crystal, space group, method, remark, result
B2 LiHg, -, PET-OMAD-S (machine-learned potential), without LO-TO splitting, highest zone-center phonon frequency 281 cm-1
chromium dihydride, #139, DFT-r2SCAN, -, net magnetic moment 0.00 μB/atom